First-principles data

Task: estimate the r²SCAN + spin-orbit coupling result for conduction-band electrons in cubic perovskite barium metatitanate.
Answer: S (600 K, doping 1e+18 cm⁻³) -717 μV K⁻¹, S (600 K, doping 1e+19 cm⁻³) -519 μV K⁻¹, S (600 K, doping 1e+20 cm⁻³) -323 μV K⁻¹ and S (600 K, doping 1e+21 cm⁻³) -142 μV K⁻¹

Task: estimate the DFT-HSE06 result for the Zn–Be complex (Zn_Ga–Be_i) in gallium mononitride (GaN).
Answer: association energy (positive = bound) for EF at the VBM 1.13 eV, association energy (positive = bound) for EF at midgap 1.47 eV, association energy (positive = bound) for EF at the CBM 1.47 eV and association energy (positive = bound) for neutral pair from neutral constituents 4.33 eV

Q: What does DFT-HSE06 give for BiLaO2S (P3m1, no. 156)?
A: The ion-clamped dielectric constant is 6.24, the optical refractive index is 2.50, the birefringence Δn is 0.003, the reflectivity below the band gap is 0.183 and the electronic polarisability is 14.6 Å³ per formula unit.

Task: estimate the BEEF-vdW result for B-ditantalum pentoxide (C2/c, no. 15) (under biaxial strain of -2% in the (100) plane).
Answer: computed VBM–CBM gap 3.2 eV
As measured, unstrained Ta2O5 (phase not stated) has a band gap of 3.9 eV.

Task: estimate the r²SCAN+U result for spinel cadmium dichromium tetraoxide.
Answer: energy above the ground-state hull 0.0 meV atom⁻¹ and ρ 5.81 g/cm³
In the lab, it shows a density of 5.79 g/cm³ (cubic, 290 K).

Task: estimate the DFT-r2SCAN result for magnesium metagermanate (MgGeO3) (C2/m, no. 12).
Answer: modulus of elasticity in shear 77 GPa and modulus of elasticity 195 GPa

Task: estimate the DFT-r2SCAN result for Ta2BiO6F (Imma, no. 74).
Answer: modulus of elasticity in shear 90.0 GPa, modulus of elasticity 224 GPa, lateral contraction ratio ν 0.24, ρ 7.97 g/cm³, bulk modulus B 144 GPa and elastic anisotropy index Aᵁ 0.17

Task: estimate the DFT-PBEsol result for Mn2PdNiLa2Ge4 (C222, no. 21).
Answer: enthalpy of mixing ΔH_mix from the I-4m2 end members LaPdMnGe2 and LaNiMnGe2 -2.845 meV atom⁻¹, Poisson's ratio (Hill) 0.291, polycrystalline longitudinal sound velocity 4.778 km/s, transverse elastic wave velocity in the polycrystal 2.595 km/s and Debye temperature from elastic wave velocities 328.4 K